Computed values

RPBE gives orthorhombic Ir2ZrSi (Cmcm) an adsorption energy of H by RPBE of -0.76 eV, an adsorption energy of OH by RPBE of -0.868 eV and an adsorption energy of H less that of OH by RPBE of 0.11 eV.

RPBE predicts that orthorhombic SrCu5P3 (Cmcm) (remark: −0.35 eV and −0.19 eV on other faces) has an adsorption energy of H by RPBE of 0.087 eV.